Simulation summary

When a 2D form of rhombohedral ordered MoSe<sub>1.75</sub>S<sub>0.25</sub> [R3m, No. 160] (layer count 2) is calculated with rev-vdW-DF2, the cleavage energy E<sub>cl</sub> is 0.4 J/m^2. We ran PET-OMAD-S+D3(BJ) (machine-learned potential) on a sheet of AlCl3 [R-3] (1 layer) and found that its cleavage energy E<sub>cl</sub> is 0.2 J/m^2. We ran rVV10 on a 2D form of trigonal GaAlSeS [P3m1, No. 156] (layer count 2) and found that its cleavage energy E<sub>cl</sub> is 0.3 J/m^2.